DFT results

TlCrS2 in R3m; r2SCAN shifted to the HSE06 gap; calculated onset above band gap: 1.62 eV; onset of direct absorption at 10 per μm: 2.27 eV; direct absorption at 589 nm: 3.0 per μm; efficiency of an ideal solar cell 0.5 μm thick by direct absorption: 1.5 %
AgGaTe$_{2}$ in #14; r2SCAN+rVV10 shifted to the HSE06 gap; calculated onset above band gap: 0.14 eV; onset of direct absorption at 10 per μm: 2.02 eV; direct absorption at 589 nm: 13 per μm; efficiency of an ideal solar cell 0.5 μm thick by direct absorption: 29.0 %
Co9FeO20 in P-1; r2SCAN+U+rVV10 shifted to the HSE06 gap; calculated onset above band gap: 0.09 eV; onset of direct absorption at 10 per μm: 1.74 eV; direct absorption at 589 nm: 2.8 per μm; efficiency of an ideal solar cell 0.5 μm thick by direct absorption: 25.6 %
Li$_{4}$PmHo$_{3}$Te$_{8}$ in #166; r2SCAN+rVV10 shifted to the HSE06 gap (remark: 4f levels left out); calculated onset above band gap: 1.24 eV; onset of direct absorption at 10 per μm: 2.82 eV; direct absorption at 589 nm: 0.13 per μm; efficiency of an ideal solar cell 0.5 μm thick by direct absorption: 7.3 %